Calculated properties

crystal  symmetry  theory  remark  result
CmPtAl  Pnma  r2SCAN meta-GGA  -  volume of the conventional unit cell 243.4 Å³; number of atoms in the cell 12; volume per atom 20.28 Å³
Mo8SiGe3  P422  r2SCAN-L  -  volume of the conventional unit cell 182.8 Å³; number of atoms in the cell 12
LaPdIn2Si  I4mm  r2SCAN meta-GGA  -  volume of the conventional unit cell 225.2 Å³; number of atoms in the cell 10
Rb2CrCl2Br2  I4/mmm  SevenNet-l3i5 (machine-learned potential)  -  volume of the conventional unit cell 443.0 Å³; number of formula units Z 2; volume per atom 31.65 Å³
CuI  P3m1  GFN1-xTB (tight binding)  doubtful: it relaxed to a cell whose proportions differ from the given one's by over 8%  volume of the conventional unit cell (Z = 6) 353.8 Å³
BaWO4  P21/m  HSE06 hybrid DFT  -  volume of the conventional unit cell 182.4 Å³; number of formula units Z 2; volume per atom 15.20 Å³
Mg2C3  C2/m  GGA-PBEsol  -  volume of the conventional unit cell 107.8 Å³; number of formula units Z 2
BiSO3F  P21/m  HSE06 hybrid DFT  -  volume of the conventional unit cell (12 atoms) 211.9 Å³; volume per atom 17.66 Å³
Cu3AsS  P21/m  r2SCAN meta-GGA  -  volume of the conventional unit cell 166.8 Å³; number of atoms in the cell 10
KAgNpS3  Cmcm  r2SCAN meta-GGA  -  volume of the conventional unit cell 603.8 Å³; number of atoms in the cell 24; volume per atom 25.16 Å³
ScPdSn  F-43m  r2SCAN meta-GGA  -  volume of the conventional unit cell 258.6 Å³; number of atoms in the cell 12
Mg4Sc4ZnCu  Cmmm  r2SCAN meta-GGA  -  volume of the conventional unit cell (20 atoms) 419.9 Å³; volume per atom 20.99 Å³
Ti2TaMo3  Cmmm  r2SCAN meta-GGA  -  volume of the conventional unit cell (12 atoms) 192.6 Å³
PdCo2PtGe2  Amm2  MACE-MPA-0 (machine-learned potential)  -  volume of the conventional unit cell (Z = 2) 165.9 Å³
NbPt3  P63/mmc  GGA-PBEsol  -  volume of the conventional unit cell (Z = 2) 123.1 Å³
β-Li3N  P63/mmc  r2SCAN meta-GGA  -  volume of the conventional unit cell (Z = 2) 67.48 Å³